First-principles data

With AM05, we obtain for Ti6Nb3Fe2Co (Cmmm) (remark: doubtful: it includes the strain energy of another functional's geometry) a Ti$_{2}$NbCo–Ti$_{2}$NbFe mixing energy (P4/mmm endmembers as reference) of 5.298 meV/atom.